* RbKPt (space group P63/mmc): DFT (r2SCAN) density 5.61 g/cm³, energy above competing phases 149 meV/atom, cohesive energy 2.44 eV/atom
* Cd2GeSiAs4 (space group I-4), silicon vacancy (V(Si)), Δμ at the growth limit of lowest defect ΔHf: r²SCAN+rVV10 with HSE06 band edges (remark: further charges may be stable) formation energy with Fermi level at valence band top (charge -4) 5.68 eV
* B (boron) (space group Pnnm), substitutional silicon (Si(B)), 4g site at (0.33, 0.98, 0), under growth conditions most favorable to the defect: r²SCAN with HSE06 band edges (remark: further charges may be stable) formation energy with Fermi level in mid gap 1.26 eV
* Sr2La2CoFeO8 (space group Pm): r²SCAN+U nearest neighbours (Co–O) 1.89 Å, nearest neighbours (Fe–O) 1.92 Å, nearest neighbours (La–O) 2.31 Å, nearest neighbours (Sr–O) 2.42 Å
* Pd2CuAs (space group Fm-3m): DFT (r2SCAN) lattice constant a 6.124 Å
* Na2PaMoO6 (space group C2/m): DFT (r2SCAN) distance to the next valence band of its spin 2.09 eV
* HfCo2Ag (space group P4/mmm), fixed HfCo2Cu cell: hybrid DFT (HSE06) density of states within about 0.2 eV of the Fermi level 0.148 states/eV per atom, spin polarisation near the Fermi level -73.97 %, largest spin moment on one atom 0.980 μB
* Be2SeS (space group I-42d): a fit to the RPA's screening (on r²SCAN's bands) inverse range of the screening 1.30 Å⁻¹